Formula & Symmetry & System & Theory & Remark & m$_e$* [m0] \\
\hline
ordered K$_{0.75}$Na$_{0.25}$NbO$_3$ & Im$\bar{3}$m & - & HSE06 & - & 0.40 \\
C$_6$H$_{18}$Cr$_2$N$_{12}$ & R$\bar{3}$ & uniaxially strained by +1.6% along [1$\bar{1}$00], zero transverse strain & r2SCAN+rVV10 & - & 3.88 \\
Ag$_4$TiS$_5$ & I4 & - & r2SCAN & - & 0.58 \\
SrLaAl$_3$O$_7$ & Cmm2 & - & r2SCAN & - & 0.52 \\
LaMnSe3 & P21/c & - & r2SCAN+rVV10 & - & 0.56 \\
Zr2Mo3WO16 & P1 & -0.5% biaxial strain in the (001) plane & PBEsol & doubtful & 1.85 \\
Ag$_2$CoBr$_4$ & I$\bar{4}$2m & - & r2SCAN+U+rVV10 & - & 0.57 \\
ordered ZnS$_{0.25}$Se$_{0.25}$Te$_{0.5}$ & P3m1 & - & r2SCAN & - & 0.15 \\
InGa$_5$Sb$_6$ & P3m1 & - & HSE06 & - & 0.03 \\
SnO & Pmn2$_1$ & shear strain of +6.75% between the [100] and [001] directions & r2SCAN+rVV10 & - & 0.35 \\
C$_{18}$H$_{18}$S$_4$ & P2$_1$/c & - & r2SCAN+rVV10 & - & 9.80 \\
C$_{14}$H$_{18}$Br$_2$At$_2$N$_2$ & P$\bar{1}$ & ε_[100] = +1.5%, uniaxial & PBEsol & doubtful & 3.37 \\
PtS$_2$ & R$\bar{3}$m & - & r2SCAN+rVV10 & - & 0.43 \\
ordered Cs$_{0.5}$K$_{0.5}$CdCl$_2$Br & I4/mmm & - & AM05 & - & 0.21 \\
C$_{13}$H$_{16}$N$_2$O$_4$ & P$\bar{1}$ & - & r2SCAN+rVV10 & - & 2.20 \\
SrZrAsPO8 & Cm, No. 8 & - & r2SCAN & doubtful & 1.46 \\